{"formula": "Au5Cu", "sg": "Cmmm", "xc": "r2SCAN", "ε_1 at 633 nm": -8.5, "ε_2 at 633 nm": 4.9}